Computed values

[r2SCAN] NbIr₃Zn₂ (space group R3̄m), nonmagnetic calculation: formation energy = -0.46 eV/atom
[r2SCAN] La₂Ir₂Ga (space group C2/c): field gradient Vzz (La) = 14.0 ×10²¹ V/m², field gradient's asymmetry (La) = 0.86, quadrupole coupling size (La) = 69.7 MHz, highest NQR line (La) = 13.8 MHz, field gradient Vzz (Ga) = -5.25 ×10²¹ V/m², field gradient's asymmetry (Ga) = 0.16
[PET-OMat-S+D3(BJ) (machine-learned potential)] ZnPbP₂ (space group I4̄2d), biaxially strained by +3% in the (001) plane, cell otherwise fixed: lowest optical phonon at the zone centre (negative if imaginary) = 61.46 cm⁻¹
[r2SCAN+rVV10] RbBiCdSe₃ (space group P2₁/m): band centre from the valence band top (filled shells, Cd 4d) = -7.92 eV, electrons per atom (filled shells, Se 4p) = 4.9, band centre from the valence band top (filled shells, Se 4p) = -1.59 eV
[r2SCAN] BaGeSi₃O₉ (space group P6̄c2), T = 300 K: lattice thermal conductivity within one 100 nm grain (a) = 2.3 W/(m K), lattice thermal conductivity within one 100 nm grain (b) = 2.3 W/(m K), lattice thermal conductivity within one 100 nm grain (c) = 5.4 W/(m K)
[r2SCAN] La₂PdAu₃ (space group Pmm2): width of hyperbolic range = 0.00 eV, mean interband ε2 from 800 to 2500 nm = 27
[r2SCAN+rVV10 shifted to the HSE06 gap] (C₂H₁₀N₂)(C₄H₂O₄) (space group P1̄): onset of direct absorption at 1 per μm = 4.84 eV, theoretical onset above band gap = 0.16 eV, onset of direct absorption at 10 per μm = 5.08 eV, direct absorption at 589 nm = 0.00 per μm, efficiency of an ideal solar cell 0.5 μm thick by direct absorption = 0.0 %
[PBEsol] Nb2Co3 (space group I4/mmm): formation energy = -0.06 eV/atom